According to PBEsol, a neutral Rh vacancy defect (VRh) in RhPdNi2Ge2 in P4mm, #99 (supercell size: 24 atoms) has an average DOS within approximately ±0.4 eV of the Fermi level of 0.373 states/eV per atom.
At the HISS level, Ru6Cu2IrCo6 in Cm, #8 (remark: not the ground state) shows an average DOS within approximately ±0.4 eV of the Fermi level of 0.415 states/eV per atom, a spin polarization near the Fermi level of -26.95 % and a largest on-site spin moment of 2.410 Bohr magnetons.
At the r2SCAN level, Ti3GaB in Cmcm, #63 shows an average DOS within approximately ±0.4 eV of the Fermi level of 0.710 states/eV per atom and a max. Γ phonon freq. (computed cell) of 619.8 cm^-1.
At the LDA level, substitutional Ir on the Sn site (IrSn) in δ-AuSn (1/16 substitution) shows an average DOS within approximately ±0.4 eV of the Fermi level of 0.418 states/eV per atom.
According to LDA, ZrPdGa in P63/mmc has an average DOS within approximately ±0.4 eV of the Fermi level of 0.515 states/eV per atom.
At the PBEsol+SOC level, FePb4 in P4/mcc, #124 (remark: doubtful) shows an average DOS within approximately ±0.4 eV of the Fermi level of 0.678 states/eV per atom.
According to MVS, neutral antisite Ti on the In sublattice (TiIn) in ZrTiPdIn in P4mm, #99 (supercell size: 32 atoms) has an average DOS within approximately ±0.4 eV of the Fermi level of 1.035 states/eV per atom.
According to WC, RhIn2 in P4/mmm, #123 has an average DOS within approximately ±0.4 eV of the Fermi level of 0.500 states/eV per atom.
According to r2SCAN, P substituting for S (site 2 of 4) in ZrSn3S6Te2 in Cm (1 in 12) has an average DOS within approximately ±0.4 eV of the Fermi level of 0.170 states/eV per atom.
According to HSE06, SrTaO3 in P4/mbm, #127 has an average DOS within approximately ±0.4 eV of the Fermi level of 0.202 states/eV per atom, a polycrystalline shear modulus in the Voigt-Reuss-Hill approximation of 88.77 GPa, a polycrystalline Young's modulus (Hill) of 230.5 GPa, an elastic tensor component C11 of 278.4 GPa, an elastic tensor component C12 of 152.5 GPa and an elastic tensor component C13 of 109.2 GPa.
According to rev-vdW-DF2, Ta3Ga2N in P4132, #213 (remark: doubtful: the average over energy may be far from the value at the Fermi level itself, and can even change the other way) has an average DOS within approximately ±0.4 eV of the Fermi level of 0.413 states/eV per atom.
According to vdW-DF-cx, Ir4Co3Ni3 in P4/mmm, #123 ((1+1) SL) has an average DOS within approximately ±0.4 eV of the Fermi level of 1.447 states/eV per atom, a spin polarization near the Fermi level of -12.50 % and a largest on-site spin moment of 1.412 Bohr magnetons.
At the rSCAN level, Mg4Hg2STe5 in P3m1, #156 (P = 3 GPa) shows an average DOS within approximately ±0.4 eV of the Fermi level of 0.244 states/eV per atom.
According to r2SCAN, SrAg2GaSn in C2, #5 has an average DOS within approximately ±0.4 eV of the Fermi level of 0.389 states/eV per atom.
At the PBEsol level, CoPtNi6Si8 in Pm, #6 (-3% (001) biaxial strain, out-of-plane dimension fixed) shows an average DOS within approximately ±0.4 eV of the Fermi level of 0.255 states/eV per atom, an energy difference ΔE with respect to the unstrained lattice of 31.03 meV/atom and a mean in-plane normal stress in the tension-positive convention of -14.35 GPa.
At the HSE06 level, Y2Ir4GeSi3 in P-4m2 shows an average DOS within approximately ±0.4 eV of the Fermi level of 0.381 states/eV per atom.
At the PBEsol level, a neutral Pd vacancy defect (VPd) (site 2 of 5) in MnPd14Cu in P4/mmm, #123 (supercell size: 32 atoms) shows an average DOS within approximately ±0.4 eV of the Fermi level of 1.322 states/eV per atom, a spin polarization near the Fermi level of 3.50 %, a net μ_spin per cell of 11.63 Bohr magnetons and a largest on-site spin moment of 3.964 Bohr magnetons.
According to LDA, substitutional Pt on the In site (PtIn) in B1 InAs (1/16 substitution) has an average DOS within approximately ±0.4 eV of the Fermi level of 0.505 states/eV per atom.
At the PBEsol level, Hf substituting for Ta in TiTa2W3 in P4/mmm (1 in 8) shows an average DOS within approximately ±0.4 eV of the Fermi level of 1.086 states/eV per atom.
According to HSE06, TaPtSi in Pnma, #62 has an average DOS within approximately ±0.4 eV of the Fermi level of 0.395 states/eV per atom.
According to BLYP, RuCo2Rh3Al6 in Pmm2, #25 has an average DOS within approximately ±0.4 eV of the Fermi level of 0.294 states/eV per atom.
According to HSE06, neutral antisite Ni on the Fe sublattice (NiFe) (next to 1 Co, 5 Fe and 2 Ni) in Fe5Co2Ni in Pm, #6 (supercell size: 32 atoms) has an average DOS within approximately ±0.4 eV of the Fermi level of 0.333 states/eV per atom, a spin polarization near the Fermi level of -33.39 %, a net μ_spin per cell of 74.83 Bohr magnetons and a largest on-site spin moment of 3.221 Bohr magnetons.
According to MVS, TiAl3 in P63/mmc has an average DOS within approximately ±0.4 eV of the Fermi level of 0.498 states/eV per atom.
At the MGGAC level, Ta4Mo3Ir in Pmmm (remark: doubtful: the average over energy may be far from the value at the Fermi level itself, and can even change the other way) shows an average DOS within approximately ±0.4 eV of the Fermi level of 0.526 states/eV per atom.